First-principles data

At the r2SCAN level, SrScSb (I4/mmm) shows a cell volume V (Z = 4) of 365.4 Å³.